Computed values

[r2SCAN meta-GGA] Ag1 Ba3 Sn1 [P21/m]: mean Ba Bader volume = 35.0 Å^3, mean Ag Bader volume = 36.7 Å^3, mean Sn Bader volume = 62.4 Å^3
[vdW-DF-cx] AgP2F12 [P-1], sheet, 2 layers: energy of cleavage = 0.4 J m⁻²
[r2SCAN meta-GGA] As1 Gd1 O3 [P21/c], (110) surface: surface energy = 0.5 J m⁻²
[r2SCAN+rVV10] Nb2 O7 Pb1 Tl2 [C2/m]: electric field gradient Vzz at Tl = -10.3 ×10²¹ V/m², Tl quadrupolar asymmetry parameter ηQ = 0.50, electric field gradient Vzz at Pb = 4.40 ×10²¹ V/m², Pb quadrupolar asymmetry parameter ηQ = 0.12, electric field gradient Vzz at Nb = -7.28 ×10²¹ V/m², Nb quadrupolar asymmetry parameter ηQ = 0.20
[r2SCAN+rVV10] La8 S1 Sb3 Te4 [R-3m]: plasma frequency = 2.92 eV, Fermi-surface rms average of vF = 4.64 ×10⁵ m/s, ρ0 × λ = 28.6 ×10⁻¹⁶ Ω m², plasma frequency along the direction where it is lowest = 2.80 eV, maximum plasma frequency = 2.97 eV, figure of merit ρλ along the optimal transport axis = 27.6 ×10⁻¹⁶ Ω m²
[r2SCAN + SOC] BeSiP2 [I-42d], electrons: Seebeck coefficient S at T = 300 K and doping concentration 1e+18 cm⁻³ = -498 uV/K, Seebeck coefficient S at T = 300 K and doping concentration 1e+19 cm⁻³ = -302 uV/K, Seebeck coefficient S at T = 300 K and doping concentration 1e+20 cm⁻³ = -123 uV/K, Seebeck coefficient S at T = 300 K and doping concentration 1e+21 cm⁻³ = -37 uV/K
[r2SCAN meta-GGA] O8 Rb1 Sn4 [I4/m]: first-stage gravimetric O2 release capacity = 1.5 %
[r2SCAN meta-GGA] Co8 Fe4 Ga1 Si3 [R-3m]: Fe 3d electron count per atom (filled states) = 6.6, occupied Fe 3d band centre relative to EF = -3.80 eV, Co 3d electron count per atom (filled states) = 7.9, occupied Co 3d band centre relative to EF = -2.75 eV, Ga 4s electron count per atom (filled states) = 1.3, occupied Ga 4s band centre relative to EF = -8.17 eV